First-principles data

Task: estimate the r2SCAN+U result for Bi2FeO5 (P4212, no. 90).
Answer: formation energy -1.3 eV per atom

Task: estimate the r2SCAN+rVV10 result for In5P3S3 (Pmm2, no. 25).
Answer: electron effective mass 0.16 electron masses

Task: estimate the r2SCAN+rVV10 result for C12H9NO4S2 (P-1, no. 2).
Answer: volume 10 Å³ per atom

Task: estimate the r2SCAN+rVV10 result for TlPdPS4 (I4/mcm, no. 140).
Answer: energy above hull 11 meV/atom, cohesive energy 3.67 eV/atom, density 4.18 g/cm³ and formation energy with spin-orbit coupling -0.407 eV/atom

Task: estimate the r2SCAN + spin-orbit coupling result for CuCdGaS3 (Cm, no. 8) (remark: The undoped crystal's own electrons and holes change the coefficient by 10 μV/K or more up to 10¹⁸ per cm³ at 600 K and up to 10¹⁹ at 900 K, and the second set's often at heavier doping and lower temperature too. Those values, of which some even have their sign reversed, hang on the gap, and on giving electrons and holes the same relaxation time. r2SCAN usually makes a gap too narrow. HSE06 gives these bands a gap of 1.42 eV).
Answer: undoped Seebeck coefficient (best conducting, 600 K) -108 μV/K, undoped Seebeck coefficient (best conducting, 900 K) -69 μV/K, undoped Seebeck coefficient (second, 600 K) -407 μV/K, undoped Seebeck coefficient (second, 900 K) -291 μV/K, undoped Seebeck coefficient (third, 600 K) -492 μV/K and undoped Seebeck coefficient (third, 900 K) -345 μV/K

Task: estimate the HSE06 result for ordered CaAl0.5Ga0.5NbO5 (C2, no. 5).
Answer: calculated smallest direct gap 4.699 eV

Task: estimate the r²SCAN result for Y6GeSi2S3 (C2/m).
Answer: elastic constant (C44) 65.6 GPa, elastic constant (C55) 41.7 GPa, elastic constant (C66) 39.5 GPa, elastic constant (C15) 9.6 GPa, elastic constant (C25) -3.4 GPa and elastic constant (C35) -11.0 GPa

Task: estimate the r²SCAN result for the (10-10) surface of MoPd5 (P-62m) (16.5 Å film).
Answer: mean distance to the nearest neighbour 2.712 Å, distance between the film's outermost nuclei 15.16 Å and shortest distance between two atoms 2.661 Å

Q: What does r²SCAN give for Cu2MgV2O8 (P21/c, no. 14)?
A: The nearest neighbours (V–O) is 1.66 Å, the nearest neighbours (Cu–O) is 1.89 Å and the nearest neighbours (Mg–O) is 2.04 Å.

Task: estimate the HSE06 result for the N_{O} defect in ordered LiTa0.5Nb0.5O3 (R3, no. 146) (crystallographic site 9b, atomic coordinates (0.05, 0.7, 0.28)).
Answer: transition level above valence band (+3/+2) 2.07 eV and transition level below conduction band (+3/+2) 3.09 eV

Q: What does r²SCAN give for KFe2Se3 (Cmcm, no. 63) (evaluated at temperature T = 300 K)?
A: The frequency below which heat is carried in 100 nm grains (50%) is 89 cm-1 and the frequency below which heat is carried in 100 nm grains (90%) is 252 cm-1.

Q: What does r2SCAN+rVV10 give for amorphous ZnO-Al2O3 (molar ratio 84.4:15.6) (remark: a learned potential made the glass)?
A: The density is 4.701 g/cm³, the Young's modulus is 91.593 GPa, the mean coordination of the cations is 4.094, the mean bond length is 1.922 Å and the formation energy is -2.051 eV/atom.

Task: estimate the r2SCAN+rVV10 result for Cs2MnTe2 (Ibam, no. 72).
Answer: mean phonon frequency (Cs) 54 cm-1, mean phonon frequency (Mn) 151 cm-1 and mean phonon frequency (Te) 83 cm-1

Task: estimate the r²SCAN result for alpha-eucryptite (LiAlSiO4) (R3).
Answer: distance to the next valence band 0.01 eV

Q: What does r²SCAN give for Ba4Ag2N (I4/mmm)?
A: The states at the Fermi level is 0.52 per eV per atom.

Q: What does r²SCAN give for Mg2Pt3Ge (R-3m, no. 166)?
A: The absorption of a small sphere in water (400 to 700 nm) is 17 μm²/μm³ and the absorption of a small sphere in water (700 to 1350 nm) is 3.9 μm²/μm³.

Q: What does r2SCAN+SOC give for tetrataenite (NiFe) (uniaxial [100] strain of +3%, laterally clamped)?
A: The magnetic moment is 1.8 μB per atom.
When unstrained Fe0.5Ni0.5 (alloy, Fm-3m) is measured, the saturation moment per atom is 1.56 μB (single crystal, 300 K, disordered, volume magnetization).

Task: estimate the r²SCAN result for T2-MgAl2C2 (P-3m1, no. 164) (evaluated at temperature T = 600 K).
Answer: lattice thermal conductivity (a) 10 W/(m K), lattice thermal conductivity (b) 10 W/(m K) and lattice thermal conductivity (c) 7.0 W/(m K)

Q: What does r2SCAN+rVV10 give for Ca2MgSn3Te6 (C2/m)?
A: The band centre from the valence band top (filled shells, Te 5p) is -2.78 eV.

Q: What does PBEsol give for Cs2PbF2Br4 (C2/m, no. 12)?
A: The formation energy is -1.6 eV per atom.

Task: estimate the r²SCAN result for TiIrO4 (Cmmm, no. 65).
Answer: magnetic moment 0.0 μB per atom

Q: What does r2SCAN+U give for ZnFeO3 (P-1, no. 2)?
A: The elastic constant (C24) is -7.4 GPa, the elastic constant (C25) is -0.6 GPa, the elastic constant (C26) is 6.9 GPa, the elastic constant (C34) is 4.0 GPa, the elastic constant (C35) is 12.8 GPa and the elastic constant (C36) is 2.3 GPa.

Q: What does r2SCAN+rVV10 with HSE06 band edges give for the Ba_{Cs} defect in Cs2Sn(NH2)6 (P-3, no. 147) (assuming phase equilibrium with the bulk decomposition products)?
A: The formation energy with Fermi level in mid gap is -0.20 eV.

Q: What does N12 give for MnHfF6 (Fm-3m) (spins parallel)?
A: The magnetic moment is 0.6 μB per atom.